According to r2SCAN+rVV10, amorphous 72.6SnO$_{2}$–27.4In$_{2}$O$_{3}$ (mol%) (remark: a learned potential made the glass) has a density of 6.646 g/cm³, a Young's modulus of 119.797 GPa, a mean coordination of the cations of 5.734, a mean bond length of 2.101 Å and a formation energy of -1.763 eV/atom. According to r2SCAN+U, As1 Ca1 Mn2 O4 (C2, #5) has a density of 4.43 g/cm³. According to r2SCAN+rVV10, amorphous 57.4HfO$_{2}$–40SiO$_{2}$–2.6Y$_{2}$O$_{3}$ (mol%) (remark: a learned potential made the glass) has a density of 6.476 g/cm³, a Young's modulus of 112.157 GPa, a mean coordination of the cations of 5.381, a mean bond length of 1.983 Å and a formation energy of -3.400 eV/atom. At the r²SCAN level, intermetallic SrLaNiCu$_{2}$ (Cmcm, #63) shows a density of 6.14 g/cm³, an energy above competing phases of 75 meV/atom, a cohesive energy of 3.73 eV/atom and a states at Fermi level of 0.58 per eV per atom. At the r²SCAN level, the tantalum nickel hydride Ta$_{4}$NiH$_{5}$ (F222, #22) shows a density of 13.66 g/cm³, an energy above competing phases of 66 meV/atom, a cohesive energy of 4.96 eV/atom and a states at Fermi level of 0.36 per eV per atom. At the r2SCAN+rVV10 level, amorphous Ge31Sb30Se34S5 (remark: a learned potential made the glass) shows a density of 5.130 g/cm³, a Young's modulus of 28.826 GPa, a mean coordination of 2.963, a mean bond length of 2.582 Å and a formation energy of -0.056 eV/atom. At the r2SCAN+rVV10 level, intermetallic Cs$_{2}$Au$_{3}$ (Immm, #71) shows a density of 8.13 g/cm³, an energy above competing phases of 56 meV/atom, a cohesive energy of 2.83 eV/atom and a states at Fermi level of 0.13 per eV per atom. According to r2SCAN+U, the zinc nickel chromium oxide ZnNiCrO$_{4}$ (Imma, #74) has a density of 5.62 g/cm³. According to r2SCAN+U, K4Cu3O2(BO3) (P-4) has a density of 3.12 g/cm³ and an energy above competing phases of 52 meV/atom. According to r2SCAN+rVV10, amorphous Ge33S47Se20 (remark: a learned potential made the glass) has a density of 3.101 g/cm³, a Young's modulus of 12.581 GPa, a mean coordination of 2.650, a mean bond length of 2.277 Å and a formation energy of -0.249 eV/atom. According to r2SCAN+rVV10, the cesium rhenium arsenide Cs$_{6}$ReAs$_{4}$ (P6$_{3}$mc, #186) has a density of 4.68 g/cm³, an energy above competing phases of 17 meV/atom, a cohesive energy of 2.78 eV/atom and a states at Fermi level of 0.42 per eV per atom. According to r2SCAN+rVV10, V5GaC2 (Immm) has a density of 6.44 g/cm³, an energy above competing phases of 45 meV/atom, a cohesive energy of 5.89 eV/atom and a states at Fermi level of 0.38 per eV per atom. At the r²SCAN level, the cobalt hafnium germanide Co$_{2}$HfGe (P6$_{3}$/mmc, #194) shows a density of 10.83 g/cm³, an energy above competing phases of 90 meV/atom, a cohesive energy of 5.32 eV/atom and a states at Fermi level of 0.39 per eV per atom. At the r2SCAN+rVV10 level, amorphous Ge12Sb11Te50Se27 (remark: a learned potential made the glass) shows a density of 5.264 g/cm³, a Young's modulus of 18.961 GPa, a mean coordination of 2.492, a mean bond length of 2.661 Å and a formation energy of -0.031 eV/atom. At the r2SCAN+D3(BJ) level, C10H8Br2Cl2As2Pt (P-1) shows a density of 3.424 g/cm³, a mean distance to the nearest neighbour of 1.381 Å, a lattice constant a of 3.851 Å, a lattice constant b of 8.519 Å, a lattice constant c of 10.52 Å and a mean distance from the As site to its 2 nearest neighbours of 1.832 Å. At the r²SCAN level, BaPdPtGe2 (I-4m2) shows a density of 8.67 g/cm³. According to r²SCAN, the cesium rubidium magnesium arsenide CsRbMg$_{2}$As$_{2}$ (P4mm, #99) has a density of 3.843 g/cm³, a mean distance to the nearest neighbour of 3.019 Å, a lattice constant a of 4.617 Å, a lattice constant c of 8.448 Å and a mean distance from the As site to its 4 nearest neighbours of 2.723 Å. According to r²SCAN, Co$_{82}$Ta$_{18}$ amorphous alloy (remark: a learned potential made the glass) has a density of 11.102 g/cm³ and a formation energy of 0.060 eV/atom. According to r²SCAN, the rubidium copper oxide RbCuO (I4/mmm, #139) has a density of 4.19 g/cm³, an energy above competing phases of -56 meV/atom and a cohesive energy of 3.55 eV/atom. According to PBEsol, Pt2RhCo4Ni (P4/mmm) has a density of 13.44 g/cm³, a mean distance to the nearest neighbour of 2.566 Å, a lattice constant a of 3.667 Å, a lattice constant c of 7.235 Å and a mean distance from the Pt site to its 12 nearest neighbours of 2.581 Å. At the r2SCAN+rVV10 level, amorphous 95Al$_{2}$O$_{3}$–5Ta$_{2}$O$_{5}$ (mol%) (remark: a learned potential made the glass) shows a density of 3.54 g/cm³. According to r2SCAN+U, the magnesium vanadium oxide MgV$_{2}$O$_{5}$ (Pmmn, #59) has a density of 3.70 g/cm³ and an energy above competing phases of 82 meV/atom. According to r²SCAN, Co$_{60}$B$_{25}$Ti$_{15}$ amorphous alloy (remark: a learned potential made the glass) has a density of 7.438 g/cm³ and a formation energy of -0.150 eV/atom. According to r²SCAN, the scandium cobalt arsenide ScCo$_{2}$As (Fm$\bar{3}$m, #225) has a density of 7.54 g/cm³, an energy above competing phases of 397 meV/atom, a cohesive energy of 4.49 eV/atom and a states at Fermi level of 0.13 per eV per atom.